{"compound": "ZnBeTe2", "space_group": "P-4m2", "method": "r2SCAN+rVV10", "unit-cell volume (Z = 1) [Å³]": 100.7}
{"compound": "CsCmSe2", "space_group": "R-3m", "method": "r2SCAN+rVV10", "unit-cell volume (hexagonal axes, 12 atoms) [Å³]": 399.7}
{"compound": "HfZr3Ga2", "space_group": "Fmm2", "method": "r2SCAN", "unit-cell volume (24 atoms) [Å³]": 483.6, "volume per atom [Å³]": 20.15}
{"compound": "Si2H4O(OH)Cl", "space_group": "P1", "method": "r2SCAN+rVV10", "unit-cell volume [Å³]": 140.9, "number of atoms in the cell": 10}
{"compound": "Pb4TeSe3", "space_group": "Pm-3m", "method": "GFN1-xTB (tight binding)", "unit-cell volume [Å³]": 217.5, "number of formula units Z": 1}
{"compound": "RbIr4Sb12", "space_group": "Im-3", "method": "r2SCAN", "unit-cell volume [Å³]": 834.7, "number of formula units Z": 2, "volume per atom [Å³]": 24.55}
{"compound": "6H-plumbous iodide", "method": "LDA", "unit-cell volume [Å³]": 353.8, "number of formula units Z": 3}
{"compound": "Ti3Fe2Si3", "space_group": "P63/mcm", "method": "r2SCAN", "unit-cell volume [Å³]": 215.0, "number of formula units Z": 2}